Crystal; Symmetry; System; Functional; Remark; Result
ordered Ba₀.₅Ca₀.₅O; No. 62; O vacancy, 4c position, (x, y, z) = (0.16, 0.25, 0.75); DD-RSH-CAM; further charges may be stable; "E(+2/+1) - E_VBM 3.28 eV; E_CBM - E(+2/+1) 2.38 eV; E(+1/0) - E_VBM 4.56 eV; E_CBM - E(+1/0) 1.10 eV"
NASICON-type NaSn₂(PO₄)₃; No. 167; N at the O position, 36f (0.02, 0.21, 0.19); HSE06; -; "E(+1/0) - E_VBM 1.19 eV; E_CBM - E(+1/0) 4.17 eV; E(0/-1) - E_VBM 2.67 eV; E_CBM - E(0/-1) 2.69 eV"
B1 Cl2 O3 Rb1 Zn2; No. 155; Cl on the O site; r2SCAN with HSE06 band edges; -; "E(+1/-1) - E_VBM 3.87 eV; E_CBM - E(+1/-1) 1.73 eV"
Ge2 P2 S6; No. 7; P vacancy, Wyckoff position 2a (0.83, 0.14, 0.23); HSE06; further charges may be stable; "E(+3/+1) - E_VBM 0.40 eV; E_CBM - E(+3/+1) 2.49 eV; E(+1/-1) - E_VBM 1.18 eV; E_CBM - E(+1/-1) 1.71 eV; E(-1/-3) - E_VBM 1.83 eV; E_CBM - E(-1/-3) 1.06 eV"
ordered MgBr₀.₅Cl₁.₅; No. 166; S at the Cl position; HSE06; -; "E(+3/+1) - E_VBM 0.81 eV; E_CBM - E(+3/+1) 5.71 eV; E(+1/0) - E_VBM 1.32 eV; E_CBM - E(+1/0) 5.20 eV; E(0/-1) - E_VBM 2.51 eV; E_CBM - E(0/-1) 4.01 eV"
rutile HfO2; P42/mnm; Sc on Hf's site; r2SCAN with HSE06 band edges; further charges may be stable; "E(0/-1) - E_VBM 0.60 eV; E_CBM - E(0/-1) 5.04 eV"
ordered Ga₀.₅Al₀.₅N; No. 156; Si at the Al position; DD-RSH-CAM; -; "E(+1/0) - E_VBM 4.83 eV; E_CBM - E(+1/0) 0.04 eV"
ordered ZnSe₀.₂₅S₀.₇₅; No. 160; Se vacancy; r2SCAN with HSE06 band edges; further charges may be stable; "E(+2/0) - E_VBM 0.98 eV; E_CBM - E(+2/0) 1.74 eV; E(0/-2) - E_VBM 2.39 eV; E_CBM - E(0/-2) 0.33 eV"
Li3TlTiS4; P-43m; S vacancy; r2SCAN+rVV10 with HSE06 band edges; further charges may be stable; "E(+2/+1) - E_VBM 0.68 eV; E_CBM - E(+2/+1) 2.93 eV; E(+1/0) - E_VBM 2.61 eV; E_CBM - E(+1/0) 0.99 eV"
Sn2O3; R-3; N on O's site; r2SCAN+rVV10 with HSE06 band edges; -; "E(0/-1) - E_VBM 0.92 eV; E_CBM - E(0/-1) 2.29 eV"
Er1 Na1 O2; No. 15; Er self-interstitial; HSE06; 4f levels left out; "E(+3/+2) - E_VBM 5.15 eV; E_CBM - E(+3/+2) 0.72 eV"
O6 Sc3 Y1; No. 206; Y vacancy; HSE06; -; "E(-2/-3) - E_VBM 1.54 eV; E_CBM - E(-2/-3) 3.89 eV"